{"formula": "MnSO4·4H2O", "sg": "P21/c", "xc": "HSE", "calculated band-gap energy [eV]": 5.5}
{"formula": "CsSnS3", "sg": "P-1", "xc": "r2SCAN+rVV10", "electron effective mass [m0]": 0.86}
{"formula": "La3AuGa2", "sg": "P4/mmm", "xc": "r²SCAN", "mean La Bader volume [Å³]": 24.1, "mean Au Bader volume [Å³]": 30.6, "mean Ga Bader volume [Å³]": 29.1}
{"formula": "CeSc(BO3)2", "sg": "R-3", "xc": "r2SCAN+U", "formation enthalpy [eV per atom]": -3.4}
{"formula": "Sc1 Si1 Zn1", "sg": "P63/mmc, hexagonal", "xc": "r²SCAN", "calculated band-gap energy [eV]": 0.0}
{"formula": "GeH on MgPSe3", "xc": "r2SCAN+rVV10 with HSE06 band edges", "remark": "this method failed a lab check: barrier for holes", "band offset VBM(bottom layer) − VBM(top layer) [eV]": -1.481}
{"formula": "Pd1 Pt1 Si2 Ti2", "sg": "Pmn21, orthorhombic", "xc": "GGA-PBEsol", "frequency of the lowest Γ-point optical mode (negative values denote imaginary frequencies) [cm⁻¹]": 87.96}
{"formula": "Al2 C4 W3 Zr3", "sg": "P-3m1, trigonal", "case": "neutral C antisite on the Al site (C_{Al}), supercell of 48 atoms", "xc": "r²SCAN", "average nearest-neighbor outward relaxation at the defect site [Å]": -0.032, "maximum displacement of a host atom from its unrelaxed position [Å]": 0.133}
{"formula": "Co1 K3 O2", "sg": "Pnma, orthorhombic", "xc": "r²SCAN", "formation enthalpy [eV per atom]": -1.2}
{"formula": "H1 I1 Pu1", "sg": "P4/nmm, tetragonal", "xc": "r2SCAN+rVV10", "Fermi-level DOS including spin-orbit effects [per eV per atom]": 0.88}
{"formula": "Mn1 Nb1 Ti1", "sg": "I4mm, tetragonal", "xc": "r²SCAN", "bulk modulus K [GPa]": 179}
{"formula": "Al2 Nb1 Ni3", "sg": "P4/mmm, tetragonal", "xc": "r²SCAN", "absorption cross section per particle volume (C_abs/V) for a small sphere immersed in water, 400 to 700 nm [μm²/μm³]": 17, "absorption cross section per particle volume (C_abs/V) for a small sphere immersed in water, 700 to 1350 nm [μm²/μm³]": 6.9}
{"formula": "Ti3InN(100) grown on AgAlO2(10-10)", "xc": "r2SCAN+rVV10", "shortest distance across the interface [Å]": 2.06, "interface dipole potential step ΔV [eV]": -0.64}
{"formula": "Au1 Ca2 Ga3 Zn4", "sg": "P-4m2, tetragonal", "xc": "r²SCAN", "average Ca Bader charge [e]": 1.41, "average Au Bader charge [e]": -1.01, "average Zn Bader charge [e]": -0.16, "average Ga Bader charge [e]": -0.39}
{"formula": "monolayer MoTe2 supported on Y(10-10)", "xc": "r2SCAN+rVV10", "remark": "the sheet didn't stay whole", "energy per unit area to separate the interface into unrelaxed slabs [J/m²]": 1.76, "interlayer spacing at the contact [Å]": 2.35, "contact work function [eV]": 3.45, "change in vacuum level upon adsorption of the 2D material [eV]": 0.949}
{"formula": "Al1 Cu2 Y3", "sg": "P4/mmm, tetragonal", "xc": "r²SCAN", "bulk modulus K [GPa]": 71}
{"formula": "As2 La1 Rh3", "sg": "C2/m, monoclinic", "xc": "r²SCAN", "mean La Bader volume [Å³]": 20.0, "mean Rh Bader volume [Å³]": 17.3, "mean As Bader volume [Å³]": 16.7}
{"formula": "B2 Ca1 La1 Ni2 Pt6", "sg": "Cmmm, orthorhombic", "xc": "r²SCAN", "quadrupole asymmetry parameter for boron": 0.91}
{"formula": "Ag1 Hf8 Rh3", "sg": "P4/mmm, tetragonal", "xc": "r²SCAN", "shear modulus [GPa]": 61.5, "E-modulus [GPa]": 162, "negative ratio of transverse to axial strain": 0.31, "calculated density [g cm⁻³]": 13.4, "B [GPa]": 145, "universal anisotropy index A^U": 0.28}
{"formula": "Ba1 F6 Te1", "sg": "Fdd2, orthorhombic", "xc": "r²SCAN", "refractive index for polarisation parallel to the a-axis": 1.568, "nb": 1.572, "refractive index nc (E ∥ c)": 1.548}
{"formula": "Y8GeTe3S3", "sg": "R-3m", "xc": "r2SCAN+rVV10", "colour parameter L*": 66, "CIELAB red-green coordinate a*": 2, "color parameter b*": 10, "C* (CIELAB color)": 10}
{"formula": "Mo1 Ru3", "sg": "P-6m2, hexagonal", "xc": "PBEsol+DMFT at 600 K with a fixed double counting", "proportion of states on the magnetic ions at the poorer edge of the DMFT band gap, defined as 0 if the gap is absent or set by a broad band [%]": 0.00}
{"formula": "Mg3 O5 Zn2", "sg": "C2/m, monoclinic", "case": "-0.75% isotropic strain within the (010) plane", "xc": "DSH", "calculated minimum direct band gap [eV]": 6.606}
{"formula": "Li2 N4 Re1 Sc1", "sg": "I212121, orthorhombic", "xc": "r²SCAN", "volume [A^3/atom]": 13}
{"formula": "La1 Na3 Pa2 Te6", "sg": "C2/m, monoclinic", "xc": "r2SCAN+rVV10", "formation enthalpy [eV per atom]": -1.2}
{"formula": "Ir3 La1 Mg3 Y2", "sg": "Amm2, orthorhombic", "xc": "mBEEF", "average DOS within approximately ±0.2 eV of the Fermi level [states/eV per atom]": 0.491}
{"formula": "Mo1 Sc1", "sg": "P4/nmm, tetragonal", "xc": "r²SCAN", "density of states at the Fermi level [per eV per atom]": 0.68}
{"formula": "Mg2 Pd3 Sn1", "sg": "Cmmm, orthorhombic", "xc": "r²SCAN", "Pd 4d electron count per atom (filled states)": 9.6, "Pd 4d-band center vs. EF (occupied states) [eV]": -3.30, "Sn 5s electron count per atom (filled states)": 1.4, "Sn 5s-band center vs. EF (occupied states) [eV]": -8.21, "Sn 5p electron count per atom (filled states)": 3.0, "Sn 5p-band center vs. EF (occupied states) [eV]": -3.83}
{"formula": "O2 Rb2 Sn1", "sg": "P212121, orthorhombic", "case": "positive charge carriers (holes)", "xc": "HSE06 + SOC", "peak τ-scaled power factor σS²/τ at room temperature [×10¹⁰ W/(m K² s)]": 4.6, "peak τ-scaled power factor σS²/τ at 600 K [×10¹⁰ W/(m K² s)]": 9.7, "peak τ-scaled power factor σS²/τ at 900 K [×10¹⁰ W/(m K² s)]": 13}
{"formula": "Ir3 Mg1 V2", "sg": "P4/mmm, tetragonal", "case": "fixed V2Ir3Al cell", "xc": "LDA (VWN)", "average DOS within approximately ±0.2 eV of the Fermi level [states/eV per atom]": 0.921}
{"formula": "ZnMo2O7", "sg": "P21", "xc": "r²SCAN", "magnetic moment per atom [μB/atom]": 0.0}
{"formula": "K1 O8 Os2 Rb1", "sg": "I-4m2, tetragonal", "xc": "r²SCAN", "Rb 4p electron count per atom (filled states)": 6.0, "occupied Rb 4p band center relative to the valence band maximum [eV]": -10.77, "K 3p electron count per atom (filled states)": 6.0, "occupied K 3p band center relative to the valence band maximum [eV]": -13.60, "Os 5d electron count per atom (filled states)": 4.8, "occupied Os 5d band center relative to the valence band maximum [eV]": -7.54}